First-principles data

r²SCAN gives LaYP2O8 [P-3m1] an energy above hull of 111 meV/atom, a cohesive energy of 6.32 eV/atom and a density of 4.03 g/cm³.

r²SCAN gives YDySm2N4 [P2/m] (remark: 4f levels left out) an energy above hull of 10 meV/atom and a density of 8.21 g/cm³.

r²SCAN gives Ti4Sr3BaO12 [P4/mmm] an energy above hull of 4 meV/atom, a cohesive energy of 6.45 eV/atom and a density of 5.36 g/cm³.

r²SCAN gives Er2DyNa3S6 [C2/m] (remark: 4f levels left out) an energy above hull of 0.0 meV/atom and a density of 4.71 g/cm³.